Computed values

When Ga2MgGeO6 (C2/c) is calculated with r2SCAN+D3(BJ), the unit cell volume (Z = 4) is 464.5 Å³ and the volume per atom is 11.61 Å³. We ran PBE+D3(BJ) on molybdenum platinum sulfide (MoPtS4) (P-6m2) and found that its unit cell volume (6 atoms) is 107.5 Å³.